tetragonal PdTi (No. 123) / SevenNet-0 (machine-learned potential) / unit cell volume 31.53 Å³ / number of atoms in the cell 2 / volume per atom 15.77 Å³